Calculated properties

Q: What does r²SCAN give for Pd2Pt3Ti (space group Cmmm)?
A: The lightness (L*) is 85, the a* value is 1, the CIE 1976 b* coordinate is 0.00 and the C* value in CIELAB color space is 1.

Task: estimate the r²SCAN result for Ca3In4Al2 (space group C2/m).
Answer: lightness (L*) 82, a* value -1, CIE 1976 b* coordinate 2 and C* value in CIELAB color space 2

Q: What does r²SCAN give for PtGe2 (platinum digermanide) (space group P-1)?
A: The lightness (L*) is 78, the a* value is 1, the CIE 1976 b* coordinate is 1 and the C* value in CIELAB color space is 1.

Task: estimate the r²SCAN result for Zr4AlC2S (space group P-6m2).
Answer: lightness (L*) 71, a* value 2, CIE 1976 b* coordinate 0.00 and C* value in CIELAB color space 2

Q: What does r²SCAN give for Gd2Ge2In (space group P4/mbm)?
A: The lightness (L*) is 76, the a* value is -1, the CIE 1976 b* coordinate is 0.00 and the C* value in CIELAB color space is 1.

Q: What does r²SCAN give for BaGe4Pd4 (space group I4/m)?
A: The lightness (L*) is 81, the a* value is 0.00, the CIE 1976 b* coordinate is 9 and the C* value in CIELAB color space is 9.

Q: What does r²SCAN give for IrLi2Si3 (space group P63/mmc)?
A: The lightness (L*) is 74, the a* value is -3, the CIE 1976 b* coordinate is 0.00 and the C* value in CIELAB color space is 3.

Task: estimate the r²SCAN result for GeLa4Rh3 (space group Pmm2).
Answer: lightness (L*) 79, a* value 1, CIE 1976 b* coordinate 2 and C* value in CIELAB color space 3

Q: What does r²SCAN give for Y2CoNiC (space group P4/mmm)?
A: The lightness (L*) is 74, the a* value is 0.00, the CIE 1976 b* coordinate is 2 and the C* value in CIELAB color space is 2.

Q: What does r2SCAN+rVV10 give for Tl2SbSe3 (space group C2/m)?
A: The lightness (L*) is 78, the a* value is -2, the CIE 1976 b* coordinate is -4 and the C* value in CIELAB color space is 4.

Task: estimate the r²SCAN result for BiMo6Se8 (space group R-3).
Answer: lightness (L*) 72, a* value -3, CIE 1976 b* coordinate -2 and C* value in CIELAB color space 4

Q: What does r²SCAN give for Ni2Si3W (space group Pmc21)?
A: The lightness (L*) is 74, the a* value is 0.00, the CIE 1976 b* coordinate is 3 and the C* value in CIELAB color space is 3.

Q: What does r²SCAN give for Co8Au (space group I4/mmm)?
A: The lightness (L*) is 85, the a* value is 0.00, the CIE 1976 b* coordinate is 4 and the C* value in CIELAB color space is 4.

Q: What does r²SCAN give for FeLaSc2 (space group P4/mmm)?
A: The lightness (L*) is 81, the a* value is -2, the CIE 1976 b* coordinate is 3 and the C* value in CIELAB color space is 3.

Task: estimate the r²SCAN result for LaRh3 (space group P63/mmc).
Answer: lightness (L*) 84, a* value 1, CIE 1976 b* coordinate 6 and C* value in CIELAB color space 6

Q: What does r²SCAN give for Cs2In7Bi (space group P-4m2)?
A: The lightness (L*) is 78, the a* value is 4, the CIE 1976 b* coordinate is 4 and the C* value in CIELAB color space is 5.